r2SCAN meta-GGA predicts that amorphous Mg70Cu24Ag6 (at.%) (remark: a learned potential made the glass) has a mass density ρ_m of 3.41 g cm⁻³.
r2SCAN meta-GGA predicts that GaN [No. 226] has a crystallographic density D_x of 4.10 g cm⁻³, an energy above the convex hull of competing phases of 303 meV/atom and an E_coh of 4.16 eV per atom. As measured, GaN (P63mc) has a cohesive energy of 4.48 eV per atom. As measured, GaN (hexagonal, P63mc) has a density of 6.1 g/cm³ (293 K).
r2SCAN meta-GGA predicts that NbO [No. 221] has a crystallographic density D_x of 7.23 g cm⁻³, an energy above the convex hull of competing phases of -51 meV/atom, an E_coh of 6.85 eV per atom and a DOS(E_F) of 0.35 per eV per atom. Experimentally, NbO (Pm-3m) has a density of 7.3 g/cm³ (X-ray) and a cohesive energy of 7.3 eV per atom (heat of atomization of crystalline solid).
r2SCAN+U predicts that Ca2MnVO6 [No. 2] has a crystallographic density D_x of 4.31 g cm⁻³.
r2SCAN meta-GGA predicts that Ag3ScF7 [No. 8] has a crystallographic density D_x of 5.39 g cm⁻³.
DFT (PBEsol) predicts that CrFeSiGe [No. 123] (2/2 superlattice) has a crystallographic density D_x of 7.424 g cm⁻³, a mean nearest-neighbour distance of 2.427 angstrom, an a-axis length of 4.013 angstrom, a cell parameter along the c axis of 11.59 angstrom, an average distance between Si and its 8 nearest neighbours of 2.426 angstrom and an average distance between Ge and its 8 nearest neighbours of 2.526 angstrom.
r2SCAN meta-GGA gives Mn2Nb5 [No. 139] a crystallographic density D_x of 7.977 g cm⁻³, a mean nearest-neighbour distance of 2.795 angstrom, an a-axis length of 3.287 angstrom, a cell parameter along the c axis of 22.13 angstrom and a Mn-site bond length averaged over the 8 nearest neighbours of 2.756 angstrom.
r2SCAN+rVV10 predicts that amorphous As23Te77 (at.%) (remark: a learned potential made the glass) has a dens. of 5.533 g cm⁻³, an average coordination number of 2.36, a mean bond length of 2.732 angstrom and a formation energy relative to the pure elements of 0.122 eV per atom.